DFT results

Sr2Pt2Ga3Sn (Cm); DFT-r2SCAN; reflectivity (450 nm): 43 %; reflectivity (550 nm): 49 %; reflectivity (633 nm): 56 %; reflectivity (650 nm): 57 %
AlMgCa (Imma); DFT-r2SCAN; reflectivity (450 nm): 57 %; reflectivity (550 nm): 65 %; reflectivity (633 nm): 70 %; reflectivity (650 nm): 69 %
Zr3Ti2Ge3 (P63/mcm); DFT-r2SCAN; reflectivity (450 nm): 47 %; reflectivity (550 nm): 53 %; reflectivity (633 nm): 53 %; reflectivity (650 nm): 52 %
Nb5N6 (P63/mcm); DFT-r2SCAN; reflectivity (450 nm): 45 %; reflectivity (550 nm): 48 %; reflectivity (633 nm): 49 %; reflectivity (650 nm): 50 %